Simulation summary

1. orthorhombic CaP₄Ru₄ in Cmmm: r2SCAN+rVV10 density 6.26 g/cm3, ΔE vs. competing phases 87 meV atom⁻¹, E_coh 5.56 eV per atom, D(EF) 0.48 per eV per atom
2. orthorhombic BaS₃Si in Pnma: r2SCAN+rVV10 density 3.60 g/cm3, ΔE vs. competing phases 51 meV atom⁻¹, E_coh 4.79 eV per atom
3. cubic CePt in Pm3̄m: GGA-PBE density 12.18 g/cm3, ΔE vs. competing phases 123 meV atom⁻¹, E_coh 5.90 eV per atom, D(EF) 3.32 per eV per atom
4. tetragonal Li₃O₄Os in I4/mmm: r²SCAN density 6.71 g/cm3, E_coh 4.74 eV per atom
5. rhombohedral CuRa in R3̄m: optB86b-vdW density 6.65 g/cm3, D(EF) 0.44 per eV per atom
6. Rb3TmF6 in Fm-3m: r²SCAN density 4.20 g/cm3, ΔE vs. competing phases 49 meV atom⁻¹
7. tetragonal CsCl (cesium chloride) in I4/mmm: GGA-PBE density 2.05 g/cm3, ΔE vs. competing phases 50 meV atom⁻¹, E_coh 3.03 eV per atom [measured: CsCl (Pm-3m): density 3.97 g/cm³ (288 to 298 K), cohesive energy 3.35 eV per atom (from formation heats)]
8. hexagonal Cs₂CO₃ (cesium carbonate) in P6₃/mmc: r²SCAN density 4.19 g/cm3, ΔE vs. competing phases 14 meV atom⁻¹, E_coh 4.78 eV per atom [measured: Cs2CO3 (P21/c): density 4.24 g/cm³]
9. trigonal Cl₁₂MgPbZn₃ in P312: rev-vdW-DF2 density 3.55 g/cm3, ΔE vs. competing phases 55 meV atom⁻¹
10. tetragonal BiOF (bismuth oxyfluoride) in P4/nmm: r²SCAN density 10.13 g/cm3, ΔE vs. competing phases 167 meV atom⁻¹ [measured: density 9.1 g/cm³ (E0_1 type)]
11. MoFeSi in Cmcm: GGA-PBE density 8.00 g/cm3, ΔE vs. competing phases -36 meV atom⁻¹, E_coh 5.68 eV per atom, D(EF) 0.68 per eV per atom
12. hexagonal PdSb₂Zr₆ in P6̄2m: GGA-PBE density 7.50 g/cm3, ΔE vs. competing phases -17 meV atom⁻¹, E_coh 5.76 eV per atom, D(EF) 0.75 per eV per atom
13. triclinic Fe₃MnO₁₂Y₄ in P1̄: r²SCAN density 5.71 g/cm3, ΔE vs. competing phases 7 meV atom⁻¹, E_coh 6.25 eV per atom
14. trigonal CHf₂O₂ in P3̄m1: r2SCAN+rVV10 density 11.50 g/cm3, ΔE vs. competing phases 161 meV atom⁻¹, E_coh 7.96 eV per atom
15. hexagonal CFeNb₂ in P6₃/mmc: r²SCAN density 7.55 g/cm3, ΔE vs. competing phases 250 meV atom⁻¹, E_coh 6.48 eV per atom, D(EF) 0.55 per eV per atom
16. cubic Cs₈Te in Fm3̄m, ISPIN = 1: GGA-PBE density 2.10 g/cm3, E_coh 1.22 eV per atom, D(EF) 0.75 per eV per atom
17. Sr2Cu2I in P-6m2: r²SCAN density 4.88 g/cm3, ΔE vs. competing phases -32 meV atom⁻¹, E_coh 3.20 eV per atom, D(EF) 0.44 per eV per atom
18. Pt2AuGa in P4/mmm: r²SCAN density 17.62 g/cm3, ΔE vs. competing phases 46 meV atom⁻¹, E_coh 4.79 eV per atom, D(EF) 0.23 per eV per atom
19. hexagonal LiBC (lithium borocarbide) in P6₃/mmc: r²SCAN density 2.17 g/cm3, ΔE vs. competing phases -87 meV atom⁻¹, E_coh 5.58 eV per atom
20. NbCl in P63/m: r2SCAN+rVV10 density 4.68 g/cm3, ΔE vs. competing phases 294 meV atom⁻¹, E_coh 4.89 eV per atom, D(EF) 0.22 per eV per atom
21. tetragonal MnP₂RuSr in P4/mmm: r²SCAN density 5.29 g/cm3, ΔE vs. competing phases -4 meV atom⁻¹, E_coh 4.64 eV per atom, D(EF) 0.17 per eV per atom
22. cubic As₃Ca₄ in I4̄3d, ISPIN = 1: GGA-PBE density 3.55 g/cm3, E_coh 3.49 eV per atom, D(EF) 0.80 per eV per atom
23. tetragonal LuPtScZn in P4/nmm: r²SCAN density 10.48 g/cm3, ΔE vs. competing phases 14 meV atom⁻¹, E_coh 4.76 eV per atom, D(EF) 0.47 per eV per atom
24. bismuth-I: r2SCAN+rVV10 density 9.77 g/cm3, ΔE vs. competing phases 0 meV atom⁻¹, E_coh 2.55 eV per atom, D(EF) 0.07 per eV per atom [measured: density 9747 kg/m³, cohesive energy 2.15 eV per atom]
25. hexagonal LuSiZn in P6̄m2: r²SCAN density 8.07 g/cm3, E_coh 4.11 eV per atom, D(EF) 0.33 per eV per atom
26. Al4AsP3 in P-43m: GGA-PBEsol density 2.719 g/cm3, avg. NN distance rNN 2.385 Å, length of lattice vector a 5.522 Å, mean separation ⟨d⟩ between phosphorus and its 4 closest neighbors 2.378 Å, mean separation ⟨d⟩ between arsenic and its 4 closest neighbors 2.433 Å
27. alpha-BaHfO₈P₂: r²SCAN density 4.69 g/cm3, ΔE vs. competing phases -15 meV atom⁻¹, E_coh 6.26 eV per atom
28. triclinic ordered Ga₂Se₂.₅S₀.₅ in P1: r²SCAN density 4.76 g/cm3, ΔE vs. competing phases 4 meV atom⁻¹, E_coh 3.41 eV per atom
29. rhombohedral LaO₃Pd in R3̄c: GGA-PBEsol density 7.75 g/cm3, D(EF) 0.42 per eV per atom
30. Tl3VSe4 in I-43m: r²SCAN density 6.79 g/cm3, ΔE vs. competing phases -64 meV atom⁻¹, E_coh 3.29 eV per atom
31. trigonal Ba₃S₂Te in P3̄m1: r2SCAN+rVV10 density 4.66 g/cm3, ΔE vs. competing phases 27 meV atom⁻¹, E_coh 4.87 eV per atom
32. cubic Cd₂Mg₃Rh₂Sc₅ in F4̄3m: r²SCAN density 4.74 g/cm3, ΔE vs. competing phases 1 meV atom⁻¹, E_coh 3.67 eV per atom, D(EF) 0.69 per eV per atom